Crystal & Symmetry & Theory & Average nearest-neighbor distance around Hf (CN = 6) [Å] & Average nearest-neighbor distance around Ti (CN = 6) [Å] \\
\hline
Hf2TiO6 & C2/m & r2SCAN & 2.088 & 1.959 \\